{"formula": "In₄GaP₅", "sg": "Imm2, #44", "case": "ε_[001] = -1.2%, uniaxial", "xc": "LAK", "m_h* (harmonic average over directions) [m₀]": 0.251}
{"formula": "PaRhP", "sg": "P6₃/mmc, #194", "xc": "DFT (r2SCAN)", "calculated density [g/cm^3]": 11.04, "energy above the convex hull of competing phases [meV per atom]": 52, "cohesive energy per atom [eV atom⁻¹]": 6.28, "DOS(E_F) [per eV per atom]": 1.11}
{"formula": "wurtzite boron phosphide", "sg": "P6₃mc, #186", "case": "ε_[0001] = +3%, uniaxial", "xc": "GFN1-xTB (tight binding)", "theoretical bandgap energy [eV]": 2.0, "experimental value": "unstrained BP (adamantine, F-43m): band gap = 2.0 eV (300 K)"}
{"formula": "ZrGe", "sg": "Cmcm", "xc": "DFT (r2SCAN)", "net magnetization [μ_B/atom]": 0.0}
{"formula": "La₂NbReN₆", "sg": "R3, #146", "xc": "DD-r²SCANH with spin-orbit coupling", "theoretical bandgap energy [eV]": 1.5}
{"formula": "hcp yttrium", "sg": "P6₃/mmc, #194", "case": "at 1 gigapascals", "xc": "DFT-PBEsol", "bulk modulus [GPa]": 45, "experimental value": "Y (hexagonal, P63/mmc) at ambient pressure: bulk modulus = 41.2 GPa"}
{"formula": "sodium yttrium sulfide (NaYS₂)", "sg": "R3̄m, #166", "xc": "hybrid DFT (HSE06)", "theoretical min. direct gap [eV]": 4.18}
{"formula": "NaCu₂InI₆", "sg": "Cm, #8", "xc": "DFT (r2SCAN)", "E_f [eV atom⁻¹]": -0.6}
{"formula": "Y₃Rh₃Ga₈", "sg": "Immm, #71", "xc": "DFT (r2SCAN)", "calculated density [g/cm^3]": 7.54, "energy above the convex hull of competing phases [meV per atom]": 43, "cohesive energy per atom [eV atom⁻¹]": 4.45, "DOS(E_F) [per eV per atom]": 0.51}
{"formula": "NbAs", "sg": "P-6m2", "xc": "DFT-PBEsol", "second-order elastic constant C13 [GPa]": 144.2, "second-order elastic constant C33 [GPa]": 356.5, "second-order elastic constant C44 [GPa]": 183.3, "ν (Hill average)": 0.245, "aggregate compressional wave velocity V_P [km s⁻¹]": 6.249, "shear sound speed (polycrystalline) [km s⁻¹]": 3.630}
{"formula": "RhBi", "sg": "Pnma, #62", "xc": "DFT (r2SCAN)", "E_f [eV atom⁻¹]": -0.2}
{"formula": "B3N2As", "sg": "I-4m2", "xc": "DFT-PBEsol", "lowest optical phonon frequency at Γ (imaginary shown as negative) [1/cm]": 257.1, "orientation-averaged phonon thermal conductivity at 300 K [W m⁻¹ K⁻¹]": 113.7, "lattice thermal conductivity κ_⊥ (normal to c) at 300 K [W m⁻¹ K⁻¹]": 140.8, "isotopically pure lattice thermal conductivity κ_pure at 300 K, averaged over x, y and z [W m⁻¹ K⁻¹]": 118.0}
{"formula": "NbMnRu₂", "sg": "Fm3̄m, #225", "xc": "DFT (r2SCAN)", "calculated density [g/cm^3]": 9.82, "cohesive energy per atom [eV atom⁻¹]": 5.88, "DOS(E_F) [per eV per atom]": 0.77}
{"formula": "KMgAs", "sg": "P4/nmm", "xc": "DFT (r2SCAN)", "calculated density [g/cm^3]": 2.87, "energy above the convex hull of competing phases [meV per atom]": -123}
{"formula": "L12 hafnium trialuminide", "case": "(111) surface, thickness t = 21.1 Å", "xc": "DFT-PBE", "electron work function [eV]": 4.4}
{"formula": "rock-salt ThC", "sg": "Fm-3m", "xc": "r²SCAN+rVV10", "volume per atom [Å³/atom]": 19}